r2SCAN meta-GGA run on Ca₄GeBi in C2/c finished: resistivity–mean free path product along the worst axis = 595 ×10⁻¹⁶ Ω m², spin polarization P of the electric current = -3 %
r2SCAN meta-GGA run on ZrNbO₄ in I4₁md finished: resistivity–mean free path product along the worst axis = 47.2 ×10⁻¹⁶ Ω m², spin polarization P of the electric current = 100 %
r2SCAN+rVV10 run on PtVTe₄ in P2/m finished: resistivity–mean free path product along the worst axis = 64.5 ×10⁻¹⁶ Ω m²
r2SCAN meta-GGA run on MgPdAs in P4/nmm finished: resistivity–mean free path product along the worst axis = 14.6 ×10⁻¹⁶ Ω m²
r2SCAN meta-GGA run on Sr2Au4InGa3 in P-4m2 finished: resistivity–mean free path product along the worst axis = 33.6 ×10⁻¹⁶ Ω m²
r2SCAN meta-GGA run on BaCaLa in P4/nmm finished: resistivity–mean free path product along the worst axis = 157 ×10⁻¹⁶ Ω m²
r2SCAN meta-GGA run on BaSrPd2 in Amm2 finished: resistivity–mean free path product along the worst axis = 191 ×10⁻¹⁶ Ω m²
r2SCAN meta-GGA run on ScHfFe₂Al₄ in Pm finished: resistivity–mean free path product along the worst axis = 46.7 ×10⁻¹⁶ Ω m²
r2SCAN meta-GGA run on V₃WMo₈ in Immm finished: resistivity–mean free path product along the worst axis = 8.58 ×10⁻¹⁶ Ω m²
r2SCAN meta-GGA run on La5Ir2Au in I4/mcm finished: resistivity–mean free path product along the worst axis = 23.2 ×10⁻¹⁶ Ω m², spin polarization P of the electric current = 0.0 %
r2SCAN meta-GGA run on CoNi₂Zn₃ in Cmmm finished: resistivity–mean free path product along the worst axis = 15.8 ×10⁻¹⁶ Ω m², spin polarization P of the electric current = 62 %
r2SCAN meta-GGA run on CaY₃Ag₄ in P4/mmm finished: resistivity–mean free path product along the worst axis = 12.8 ×10⁻¹⁶ Ω m²
r2SCAN meta-GGA run on 4H-barium ruthenate finished: resistivity–mean free path product along the worst axis = 92.9 ×10⁻¹⁶ Ω m²
r2SCAN meta-GGA run on GdPa₂O₆ in Immm finished: resistivity–mean free path product along the worst axis = 100 ×10⁻¹⁶ Ω m², spin polarization P of the electric current = -100 %
r2SCAN meta-GGA run on Nb₂Rh₅Si in Pbam finished: resistivity–mean free path product along the worst axis = 19.7 ×10⁻¹⁶ Ω m²
r2SCAN+rVV10 run on FeOTe in Pmma finished: resistivity–mean free path product along the worst axis = 337 ×10⁻¹⁶ Ω m²
r2SCAN meta-GGA run on FeNi9Sn2 in P4/mmm finished: resistivity–mean free path product along the worst axis = 32.4 ×10⁻¹⁶ Ω m², spin polarization P of the electric current = 66 %
r2SCAN meta-GGA run on Sr₂ZnIn₃ in Pmm2 finished: resistivity–mean free path product along the worst axis = 41.0 ×10⁻¹⁶ Ω m²
r2SCAN meta-GGA run on Ca₂Au₃Zn₆ in P-62m finished: resistivity–mean free path product along the worst axis = 20.1 ×10⁻¹⁶ Ω m²
r2SCAN meta-GGA run on MnFeRh₆ in P4/mmm finished: resistivity–mean free path product along the worst axis = 9.15 ×10⁻¹⁶ Ω m², spin polarization P of the electric current = -7 %
r2SCAN meta-GGA run on CoGa₂ in Fddd finished: resistivity–mean free path product along the worst axis = 18.8 ×10⁻¹⁶ Ω m²
r2SCAN meta-GGA run on La3Pd2Sn3 in Cmcm finished: resistivity–mean free path product along the worst axis = 68.3 ×10⁻¹⁶ Ω m²
r2SCAN meta-GGA run on CaMg5Sn2 in Immm finished: resistivity–mean free path product along the worst axis = 40.7 ×10⁻¹⁶ Ω m²
r2SCAN meta-GGA run on ScTi₂Co₂ in I4/mmm finished: resistivity–mean free path product along the worst axis = 16.9 ×10⁻¹⁶ Ω m²